First-principles data

- columbite-type MgNb<sub>2</sub>O<sub>6</sub>: DFT-r2SCAN a-axis thermal pressure coefficient at 300 K 2.9 MPa/K, b-axis thermal pressure coefficient at 300 K 2.5 MPa/K, compressive thermal stress along c per unit temperature rise in a fixed cell at 300 K 2.9 MPa/K
- ordered In<sub>0.5</sub>Al<sub>0.5</sub>N (space group Pmc2<sub>1</sub>): DFT-r2SCAN a-axis thermal pressure coefficient at 300 K 1.9 MPa/K, b-axis thermal pressure coefficient at 300 K 2.0 MPa/K, compressive thermal stress along c per unit temperature rise in a fixed cell at 300 K 1.7 MPa/K
- paramelaconite (Cu<sub>4</sub>O<sub>3</sub>): DFT-r2SCAN a-axis thermal pressure coefficient at 300 K 1.8 MPa/K, b-axis thermal pressure coefficient at 300 K 1.8 MPa/K, compressive thermal stress along c per unit temperature rise in a fixed cell at 300 K 1.6 MPa/K